Computed values

At the HSE06 level, V_Ba in monoclinic BaRh2Si9 (space group C2/c, monoclinic) shows a transition level above valence band (0/-1) of 0.00 eV, a transition level below conduction band (0/-1) of 0.34 eV, a transition level above valence band (-1/-2) of 0.01 eV and a transition level below conduction band (-1/-2) of 0.33 eV.
According to r2SCAN, the (110) surface of Cu3SbTe4 (space group Pmn21) (11.1 Å film) has a work function of 5.15 eV.
At the r2SCAN level, crystalline Pt3Al on a-ZrO2, with 2 O/nm² at the interface (remark: a learned potential made the glass) shows a work function of the parted electrode of 5.598 eV and a unrelaxed work of separation of 2.531 J/m².
At the r2SCAN level, DyRhGe2 (space group Immm) shows an interband ε2 (0.5 eV) of 46, an interband ε2 (0.75 eV) of 30, an interband ε2 (1 eV) of 26, an interband ε2 (1.25 eV) of 22, an interband ε2 (1.5 eV) of 19 and an interband ε2 (2 eV) of 16.
According to r2SCAN, hexagonal Y3PdAl5 (space group P-62m, hexagonal) has a resistivity times mean free path along worst axis of 27.0 ×10⁻¹⁶ Ω m².
According to r2SCAN, SrRh2SiGe (space group P4/nmm) has an energy relative to the Cm structure of 91.53 meV/atom.
At the r2SCAN level, tetragonal YbSb2O4Cl (space group P4/mmm, tetragonal) shows an energy above hull of 0.0 meV/atom, a cohesive energy of 4.55 eV/atom, a density of 6.96 g/cm³ and a formation energy with spin-orbit coupling of -2.080 eV/atom.
According to r2SCAN+rVV10, Ru_Zn (site 2 of 2) in 4H-zinc sulfide (space group P6_3mc, hexagonal) (1 in 16) has a computed widest gap near the Fermi level of 0.307 eV and a computed gap between filled and empty levels of 0.000 eV. In the lab, undoped ZnS (4H, P63mc) shows a band gap of 3.85 eV.
According to r2SCAN, tetragonal ScPd7Sb2 (space group I4/mmm, tetragonal) has a plasma frequency of 4.10 eV, a rms Fermi velocity of 6.52 ×10⁵ m/s, a resistivity times mean free path of 21.3 ×10⁻¹⁶ Ω m², a lowest plasma frequency of 3.95 eV, a highest plasma frequency of 4.38 eV and a resistivity times mean free path along best axis of 19.9 ×10⁻¹⁶ Ω m².
According to r2SCAN, the (01-12) rhombohedral LaNi3Al9 surface (space group R32, rhombohedral) (terminated by half a plane of Al, with Al beneath) has a tensile surface stress averaged over directions of 1.3 N/m.
At the BLYP level, a (10-10) film of Hf2Mn3Fe (about 12 Å thick (on the ordered crystal's own axes), with Co for the outermost Mn) shows a density of states within about 0.2 eV of the Fermi level of 1.239 states/eV per atom, a spin polarisation near the Fermi level of -5.30 % and a largest spin moment on one atom of 1.653 μB.
At the r2SCAN+rVV10 level, YI3(0001) covered by GeSb2Te4(0001) shows a work of separation of 0.23 J/m², a shortest distance across of 4.15 Å and an interface dipole of 0.11 eV.
According to r2SCAN+rVV10, hexagonal GdBr2F (space group P6_3/mmc, hexagonal) has an electrons per atom (filled shells, Gd 5d) of 1.2, a band centre from the valence band top (filled shells, Gd 5d) of -2.66 eV, an electrons per atom (filled shells, Gd 4f) of 7.1, a band centre from the valence band top (filled shells, Gd 4f) of -3.76 eV, an electrons per atom (filled shells, Br 4p) of 5.3 and a band centre from the valence band top (filled shells, Br 4p) of -1.22 eV.
At the r2SCAN level, Ti(IO3)4 (space group P-1) shows an elastic constant (C24) of 0.4 GPa, an elastic constant (C25) of 7.2 GPa, an elastic constant (C26) of 3.5 GPa, an elastic constant (C34) of 12.6 GPa, an elastic constant (C35) of 4.6 GPa and an elastic constant (C36) of 0.6 GPa.
At the r2SCAN+rVV10 level, monoclinic HfZrO4(001) [ferroelectric hafnia (100)] covered by MgPd(100) (remark: this method failed a lab check: work of separation) shows a work of separation of 1.31 J/m².
According to HSE06, trigonal ordered Si0.5Sn0.5 (space group P3m1, trigonal) (+2.4% biaxial strain in the (10-10) plane) has a density of states within about 0.2 eV of the Fermi level of 0.105 states/eV per atom.
According to HSE06, MgScInCl6 (space group P-31c) has a computed band gap of 3.60 eV.
According to r2SCAN, orthorhombic Ca3Cu2Zn2Si4 (space group Immm, orthorhombic) has a plasma frequency of 4.08 eV, a rms Fermi velocity of 5.76 ×10⁵ m/s, a resistivity times mean free path of 17.9 ×10⁻¹⁶ Ω m², a lowest plasma frequency of 3.11 eV, a highest plasma frequency of 4.57 eV and a resistivity times mean free path along best axis of 14.3 ×10⁻¹⁶ Ω m².
According to r2SCAN+U, monoclinic Y2NiTiO6 (space group P2_1/c, monoclinic) has a bulk over shear modulus of 2.11, a longitudinal sound speed of 7.42 km/s, a transverse sound speed of 4.00 km/s, a mean sound speed of 4.46 km/s, a Debye temperature of 593 K and a minimum lattice thermal conductivity of 1.7 W/(m K).
At the r2SCAN+rVV10 level, Cr2O3(01-12) covered by triclinic HfZrO4(001) [baddeleyite (001)] shows a work of separation of 2.74 J/m², a shortest distance across of 1.91 Å and an interface dipole of -0.15 eV.
At the r2SCAN+rVV10 level, monoclinic Cs2SrSn2Se4 (space group C2/m, monoclinic) shows a mean electron effective mass of 0.37 electron masses.
At the r2SCAN level, orthorhombic BaMgSn (space group Pnma, orthorhombic) (at 600 K) shows a cubic forces at classical thermal displacements percent of harmonic of 27, a four phonon percent of heat carrying phonons scattering of 17 and a tunnelling percent of conductivity of 9.
At the revTPSS level, orthorhombic Ag3BiO6 (space group Cmmm, orthorhombic) shows a density of states within about 0.2 eV of the Fermi level of 0.779 states/eV per atom.
According to r2SCAN, tetragonal CuRh2O4 (space group I4_1/amd, tetragonal) has a shear modulus of 46.5 GPa, a Young's modulus of 128 GPa, a Poisson ratio of 0.38, a density of 7.27 g/cm³, a hydrostatic bulk modulus of 163 GPa and a universal anisotropy index of 0.70.